Calculations on tetragonal AsLaSe [I4/mmm, tetragonal] with r2SCAN+rVV10 yield a mean Bader basin volume (La) of 20.6 Å³, a mean Bader basin volume (As) of 25.4 Å³ and a mean Bader basin volume (Se) of 29.4 Å³.